DFT results

Q: What does revTPSS give for Cu₂Y in No. 74?
A: The cell volume V is 206.9 Å³ and the number of formula units Z is 4.